1. AuCd7Sb16 (I222): r²SCAN+rVV10 total spin moment per formula unit 0.00 μB
2. Cr8N (P42/mnm): r2SCAN total spin moment 0.00 μB per formula unit
3. Mn4Pt2Si (Pmmm): r2SCAN net magnetic moment 0.00 μB per formula unit
4. MoTeSe (C2/m): rev-vdW-DF2 net magnetic moment 0.00 μB/formula unit
5. Ac49Ru (R-3m): PBEsol total magnetic moment 0.00 μB per formula unit
6. PtMnS4 (P2/m): HSE06 (remark: not the ground state) net magnetic moment 3.0 μB/formula unit
7. CrNbN2 (P4/mmm): r2SCAN (remark: another spin order may be lower) total spin moment 2.47 μB/formula unit
8. IrCo2GeSi2 (Amm2): LDA total spin moment per formula unit 0.00 μB
9. YMnGa (P63/mmc): r2SCAN net magnetic moment 0.00 μB per formula unit
10. Ba2(O2)F2 (C2/m): r2SCAN total magnetic moment 0.00 μB/formula unit
11. La5Lu3Hf8O28 (C2): r²SCANh total magnetic moment 0.00 μB per formula unit
12. Ti4MoFe3 (P4/mmm): r2SCAN magnetic moment per formula unit 0.00 μB